Calculated properties

Compound	Symmetry	System	Theory	Remark	Result
Ti2TaMo2	R-3m, no. 166	-	PBEsol	-	K_0 189 GPa
SrRh2P2	P3221, no. 154	neutral Rh_i, 30-atom supercell, referenced to the pure elements	HSE06	doubtful: it includes the strain energy of another functional's geometry	formation enthalpy 0.9 eV
V3Pd	Cmmm	-	r2SCAN	-	V 3d electron count per atom (filled states) 3.9; occupied V 3d band center relative to the Fermi level -1.60 eV; Pd 4d electron count per atom (filled states) 9.2; occupied Pd 4d band center relative to the Fermi level -3.72 eV
ordered Ge0.6Sn0.4Se	I4/mmm, no. 139	-	r2SCAN	-	D_calc 5.673 g cm⁻³; avg. NN distance r_NN 2.725 Å; unit-cell edge length a 4.107 Å; c-axis length 29.52 Å; average Ge-site bond length (6 nearest neighbors) 2.900 Å
CaCdMnF6	P42nm, no. 102	-	r²SCAN+U	-	electron band mass 0.56 m0
AgSn2Sb	R-3m, no. 166	50% unlike-species pairs, P2/m ordering	r2SCAN	doubtful	density of states N(E) averaged over approximately E_F ± 0.4 eV 0.414 states/eV per atom; relative energy E_rel (reference: R-3m ordering) -0.002 meV atom⁻¹
CaZrV2O8	I-4m2	interstitial H	HSE06	further charges may be stable	transition level ε(0/+1) measured from the VBM 3.12 eV; transition level ε(0/+1) measured down from the CBM 0.86 eV
BN	F-43m, no. 216	Vac_N-C_B	HSE06	C_B–v_N can rearrange into a lower defect	magnetic moment (q = +2) 0 μ_B; magnetic moment (q = +1) 1 μ_B; magnetic moment (q = 0) 0 μ_B
Sr2CuZnO4	P4/mmm, no. 123	+2% equibiaxial strain in (001), other strain components zero	PBEsol+DMFT	-	largest local d moment surviving at long times in the paramagnet 0.717 μ_B; largest instantaneous d-shell moment m_inst 0.908 μ_B
W3Si4C7	R3m, no. 160	under 7.5 GPa	r2SCAN	-	unit-cell edge length a 3.061 Å; c-axis length 57.21 Å; D_calc 8.028 g cm⁻³; avg. NN distance r_NN 1.902 Å; average W-site bond length (4 nearest neighbors) 2.037 Å
W2Al	I4/mcm, no. 140	-	r2SCAN	-	min. optical phonon freq. at Γ (imag. as negative) 97.07 cm⁻¹
ordered Hf0.5Zr0.5Zn	Fm-3m, no. 225	-	r2SCAN	-	C11 157 GPa; C12 102 GPa; C44 83.9 GPa
La8Ru3Rh	Cm, no. 8	-	r2SCAN	-	DOS at the Fermi level 0.74 per eV per atom
IrGe4	P3121, no. 152	-4.5% equibiaxial strain in (0001), other strain components zero	r2SCAN	-	density of states N(E) averaged over approximately E_F ± 0.4 eV 0.223 states/eV per atom; energy difference ΔE with respect to the unstrained lattice 71.59 meV atom⁻¹; avg. in-plane stress (+ = tension) -16.21 GPa
Y6Zn2S3	C2/m, no. 12	-	r2SCAN	-	electric field gradient (EFG) V_zz at zinc nuclei -5.72 ×10²¹ V/m²; EFG asymmetry parameter η at the Zn site 0.02; abs(C_Q) for Zn 16.9 MHz; highest-frequency Zn NQR line 5.06 MHz
ordered Hf0.5Zr0.5IrSb	Pm, no. 6	-	r2SCAN	-	mean atoms-in-molecules (AIM) basin volume for Hf 14.3 Å^3; mean atoms-in-molecules (AIM) basin volume for Zr 14.3 Å^3; mean atoms-in-molecules (AIM) basin volume for Ir 24.9 Å^3; mean atoms-in-molecules (AIM) basin volume for Sb 23.7 Å^3
C32H20N4	P-1, no. 2	-	r²SCAN+rVV10	-	effective mass of holes at 12° to the a-axis 0.86 m0; m_h at 15° to the (001) plane normal 4.5 m0
SrCu2Ag	R3m, no. 160	-	r2SCAN	-	plasma frequency 5.18 eV; RMS Fermi velocity 8.02 ×10⁵ m/s; λ × ρ_0 15.9 ×10⁻¹⁶ Ω m²; minimum plasma energy ħω_p 2.86 eV; ħω_p (max) 6.01 eV; resistivity scaling figure of merit ρλ for the best axis 12.3 ×10⁻¹⁶ Ω m²
La4NiO8	Cmmm, no. 65	-	r²SCAN+U+SOC	The undoped crystal's own electrons and holes change the coefficient by 10 μV/K or more up to 10¹⁹ per cm³ at 900 K, and the second set's often at heavier doping and lower temperature too. Those values hang on the gap, and on giving electrons and holes the same relaxation time. HSE06 gives these bands a gap of 2.18 eV	intrinsic S_aa(600 K) 187 uV/K; intrinsic S_aa(900 K) 230 uV/K; intrinsic Seebeck coefficient along the b axis at 600 K -599 uV/K; intrinsic Seebeck coefficient along the b axis at 900 K -419 uV/K; intrinsic S_cc(600 K) 518 uV/K; intrinsic S_cc(900 K) 361 uV/K
CsSi(P2O7)F	P21	-	r2SCAN	-	electron polaron coupling constant α 3.41; polaron binding energy for electrons 180 meV; polaronic electron mass 1.1 m0; Fröhlich coupling constant α for holes 14.2; averaged LO-phonon energy E_LO 50 meV
NaCm3SiS7	P63, no. 173	-	r2SCAN	-	calculated E_g^dir 2.57 eV
InSiS3(0001) surface	P-31m, no. 162	-	r2SCAN	-	γ_surf 0.0 J/m2
LiBa2AgH6	Fm-3m, no. 225	-	r2SCAN	-	first-neighbor distance r(Li–H) 2.02 Å; first-neighbor distance r(Ag–H) 2.05 Å; first-neighbor distance r(Ba–H) 2.88 Å
CePtH	Cmcm	-	r2SCAN	-	D(E_F) with spin-orbit interaction 0.82 per eV per atom